Computed values

Ta$_3$W in Cmmm
functional: DFT (r2SCAN)
nearest-neighbour Ta–W distance: 2.76 Å
distance between nearest tantalum atoms: 2.84 Å

BaLaNi$_2$Sb$_2$ in P$\bar{3}$m1
functional: r2SCAN+rVV10
nearest-neighbour Ni–Sb distance: 2.53 Å
nearest-neighbour La–Ni distance: 3.24 Å
nearest-neighbour Ba–Sb distance: 3.52 Å

YAuSb in P6$_3$/mmc
functional: DFT (r2SCAN)
nearest-neighbour Au–Sb distance: 2.78 Å
nearest-neighbour Y–Au distance: 2.98 Å
nearest-neighbour Y–Sb distance: 3.16 Å

CuGe$_3$Se$_4$ in Pmn2$_1$
functional: DFT (r2SCAN)
nearest-neighbour Cu–Se distance: 2.39 Å
nearest-neighbour Ge–Se distance: 2.51 Å

Cs$_3$PmTm$_2$S$_6$ in C2/m
functional: r2SCAN+rVV10
nearest-neighbour Tm–S distance: 2.73 Å
nearest-neighbour Pm–S distance: 2.82 Å
nearest-neighbour Cs–S distance: 3.41 Å

Rh$_3$Zn$_2$Ge in Cmmm
functional: DFT (r2SCAN)
nearest-neighbour Rh–Ge distance: 2.51 Å
nearest-neighbour Rh–Zn distance: 2.58 Å

SrP$_3$ in C2/m
functional: DFT (r2SCAN)
distance between nearest phosphorus atoms: 2.19 Å
nearest-neighbour Sr–P distance: 3.04 Å

Rb$_3$Ag$_2$FeF$_9$ in P$\bar{3}$m1
functional: r2SCAN+U
nearest-neighbour Fe–F distance: 1.94 Å
nearest-neighbour Ag–F distance: 2.22 Å
nearest-neighbour Rb–F distance: 2.95 Å

C$_{16}$H$_{20}$N$_2$OS in P$\bar{1}$
functional: r2SCAN+rVV10
nearest-neighbour H–N distance: 1.05 Å
nearest-neighbour C–H distance: 1.08 Å
nearest-neighbour C–O distance: 1.25 Å
nearest-neighbour C–N distance: 1.31 Å
distance between nearest carbon atoms: 1.37 Å
nearest-neighbour C–S distance: 1.74 Å

RbZr2(AsO4)3 in R-3c
functional: DFT (r2SCAN)
nearest-neighbour As–O distance: 1.68 Å
nearest-neighbour Zr–O distance: 2.08 Å
nearest-neighbour Rb–O distance: 2.98 Å

K3Pb2TaS6 in C2/m
functional: r2SCAN+rVV10
nearest-neighbour Ta–S distance: 2.49 Å
nearest-neighbour Pb–S distance: 2.92 Å
nearest-neighbour K–S distance: 3.06 Å

C$_{12}$H$_{10}$N$_2$S$_6$ in P$\bar{1}$
functional: r2SCAN+rVV10
nearest-neighbour C–H distance: 1.09 Å
nearest-neighbour C–N distance: 1.16 Å
distance between nearest carbon atoms: 1.35 Å
nearest-neighbour C–S distance: 1.73 Å

C$_{14}$H$_{13}$N$_5$O$_5$S in P$\bar{1}$
functional: r2SCAN+rVV10
nearest-neighbour H–N distance: 1.03 Å
nearest-neighbour C–H distance: 1.08 Å
nearest-neighbour C–O distance: 1.22 Å
nearest-neighbour C–N distance: 1.34 Å
distance between nearest carbon atoms: 1.38 Å
nearest-neighbour O–S distance: 1.44 Å

Sr$_2$AuZn in Amm2
functional: DFT (r2SCAN)
nearest-neighbour Au–Zn distance: 2.68 Å
nearest-neighbour Sr–Zn distance: 3.27 Å
nearest-neighbour Sr–Au distance: 3.30 Å

Pu$_3$Br$_3$Cl$_5$ in P$\bar{6}$2m
functional: r2SCAN+rVV10
nearest-neighbour Pu–Cl distance: 2.79 Å
nearest-neighbour Pu–Br distance: 2.87 Å

Cr$_3$O$_5$(OH) in Cm
functional: r2SCAN+U
nearest-neighbour O–H distance: 0.97 Å
nearest-neighbour Cr–O distance: 1.85 Å

Ba2YAlS5 in Cmc21
functional: r2SCAN+rVV10
nearest-neighbour Al–S distance: 2.20 Å
nearest-neighbour Y–S distance: 2.62 Å
nearest-neighbour Ba–S distance: 3.10 Å

W$_2$Fe$_{21}$P$_6$ in Fm$\bar{3}$m
functional: DFT (r2SCAN)
nearest-neighbour Fe–P distance: 2.20 Å
distance between nearest iron atoms: 2.40 Å
nearest-neighbour W–Fe distance: 2.41 Å

RbHg$_3$F$_9$ in P6/mmm
functional: DFT (r2SCAN)
nearest-neighbour Hg–F distance: 2.14 Å
nearest-neighbour Rb–F distance: 3.48 Å

InTa(PO4)2(SO4) in Cc
functional: DFT (r2SCAN)
nearest-neighbour S–O distance: 1.45 Å
nearest-neighbour P–O distance: 1.49 Å
nearest-neighbour Ta–O distance: 1.90 Å
nearest-neighbour In–O distance: 2.08 Å

Ag$_2$MgF$_8$ in P2$_1$/c
functional: DFT (r2SCAN)
nearest-neighbour Ag–F distance: 1.90 Å
nearest-neighbour Mg–F distance: 1.97 Å

V12AuSi3 in Pmmm
functional: DFT (r2SCAN)
distance between nearest vanadium atoms: 2.30 Å
nearest-neighbour V–Si distance: 2.58 Å
nearest-neighbour V–Au distance: 2.65 Å

AcFeTh2N5 in I4/mcm
functional: DFT (r2SCAN)
nearest-neighbour Fe–N distance: 1.86 Å
nearest-neighbour Th–N distance: 2.38 Å
nearest-neighbour Ac–N distance: 2.85 Å

BiSb$_3$Te$_6$ in R3m
functional: r2SCAN+rVV10
nearest-neighbour Sb–Te distance: 3.00 Å
nearest-neighbour Bi–Te distance: 3.05 Å